First-principles data

## ZnCuNaF₆ in R3̄, #148
DFT-r2SCAN results
largest site-resolved magnetic moment: 1.19 μB
volume magnetization μ$_{0M}$: 0.00 T
energy of the lowest non-ferromagnetic order relative to the ferromagnetic state: -21 meV per magnetic atom

## BiCr$_3$S$_6$ in C2/m
DFT-r2SCAN results
largest site-resolved magnetic moment: 2.79 μB
volume magnetization μ$_{0M}$: 0.50 T
energy of the lowest non-ferromagnetic order relative to the ferromagnetic state: 7 meV per magnetic atom